* Sr2NiAuN (P4/mmm): DFT-r2SCAN unit cell volume (Z = 1) 103.7 Å³, volume per atom 20.74 Å³
* InAsO4 (Pnma): DFT-r2SCAN unit cell volume (24 atoms) 321.4 Å³
* AuRuNb6 (Pm-3, No. 200): SevenNet-l3i5 (machine-learned potential) unit cell volume 142.1 Å³, number of atoms in the cell 8, volume per atom 17.76 Å³
* K8Au4P2BiSb (Imm2, No. 44): DFT-PBEsol unit cell volume 984.8 Å³, number of atoms in the cell 32, volume per atom 30.78 Å³
* CeNbO4 (I41/amd): DFT-r2SCAN unit cell volume (24 atoms) 386.9 Å³, volume per atom 16.12 Å³
* FeLi2GeSe4 (Pmn21, No. 31): DFT-PBEsol unit cell volume (Z = 2) 365.3 Å³
* Zn2CoTa (P4mm, No. 99): DFT-r2SCAN unit cell volume (4 atoms) 56.20 Å³
* NiSc2Sb (Amm2, No. 38): DFT-HSE06 unit cell volume (Z = 2) 160.3 Å³
* Cr3Ir (Pm-3n): revPBE unit cell volume (Z = 2) 103.8 Å³
* Pt3S (Cmcm): MACE-MPA-0 (machine-learned potential) (remark: doubtful: it relaxed to a cell whose proportions differ from the given one's by over 8%) unit cell volume 264.6 Å³, number of atoms in the cell 16
* rock-salt strontium oxide (Fm-3m, No. 225): DFT-PBEsol unit cell volume 135.3 Å³, number of formula units Z 4, volume per atom 16.91 Å³
* Ca5In4Sn (P4/mmm): DFT-HSE06 unit cell volume (10 atoms) 287.3 Å³
* HfTaN3 (R3c): DFT-r2SCAN unit cell volume (hexagonal axes) 360.6 Å³, number of formula units Z 6, volume per atom 12.02 Å³
* h-scandium nitride: WC unit cell volume (Z = 2) 52.56 Å³
* GaAlAg2Se2Te2 (C2, No. 5): DFT-PBEsol unit cell volume 430.7 Å³, number of formula units Z 2, volume per atom 26.92 Å³
* In3AlN2PAs (P1, No. 1): DFT-HSE06 unit cell volume 150.9 Å³, number of formula units Z 1
* Ir4P4Te3S (R3, No. 146): DFT-HSE06 unit cell volume (hexagonal axes) 630.6 Å³, number of formula units Z 3, volume per atom 17.52 Å³
* rock-salt indium antimonide: RPBE unit cell volume 238.6 Å³, number of atoms in the cell 8, volume per atom 29.83 Å³
* PbGe3Te8 (P422, No. 89): DFT-PBEsol unit cell volume 337.7 Å³, number of atoms in the cell 12
* BaPtAu2 (Cmcm): DFT-PBE unit cell volume (Z = 4) 407.5 Å³
* PbTiBa2O6 (P4/mmm, No. 123): DFT-r2SCAN unit cell volume 142.5 Å³, number of atoms in the cell 10
* InLiK2P2 (Cmce, No. 64): DFT-r2SCAN unit cell volume (Z = 8) 1195 Å³
* Cd2SrSi2 (I4/mmm, No. 139): DFT-r2SCAN unit cell volume 225.3 Å³, number of atoms in the cell 10
* TlScSe2 (P-3m1): r2SCAN+rVV10 unit cell volume (Z = 1) 103.8 Å³
* Cd2BVO6 (R3, No. 146): DFT-PBEsol unit cell volume (hexagonal axes) 335.6 Å³, number of atoms in the cell 30
* β-copper pyrovanadate: DFT-r2SCAN (remark: not the ground state) unit cell volume 584.3 Å³, number of atoms in the cell 44
* Sn2Zn2SrBa (P-3m1, No. 164): DFT-HSE06 unit cell volume 180.8 Å³, number of formula units Z 1, volume per atom 30.13 Å³
* Mo2Co2NiSi4 (P3m1): PET-OMat-S (machine-learned potential) unit cell volume 124.8 Å³, number of atoms in the cell 9
* Pb5Pd3Cs (P6/mmm, No. 191): DFT-r2SCAN unit cell volume (Z = 1) 272.5 Å³
* La2RuTiO6 (R-3): DFT-PBE unit cell volume (hexagonal axes, Z = 3) 373.7 Å³, volume per atom 12.46 Å³
* Co3Fe4 (R-3m, No. 166): DFT-PBE unit cell volume (hexagonal axes, 21 atoms) 241.4 Å³
* Ta4CoP (I422): HISS unit cell volume 181.8 Å³, number of atoms in the cell 12